{"compound": "Mg₃BN₃ (magnesium boronitride)", "space_group": "P4/mmm", "system": "carbon dopant on a nitrogen site", "method": "r2SCAN, against HSE06's band edges", "defect acceptor level above the valence band edge [eV]": 0.43, "energy separation between the deepest defect level and the nearest band edge [eV]": 0.43}
{"compound": "Al2CS", "space_group": "I-42d", "system": "Ca on Al's site", "method": "r2SCAN, against HSE06's band edges", "defect acceptor level above the valence band edge [eV]": 1.80, "energy separation between the deepest defect level and the nearest band edge [eV]": 0.73, "defect PL peak position [eV]": 1.44, "classical capture barrier height in the configuration coordinate diagram [eV]": 1.45}
{"compound": "Ag₂HfTeO₆", "space_group": "R3", "system": "arsenic dopant on a tellurium site", "method": "r2SCAN, against HSE06's band edges", "defect acceptor level above the valence band edge [eV]": 0.96, "energy separation between the deepest defect level and the nearest band edge [eV]": 0.96}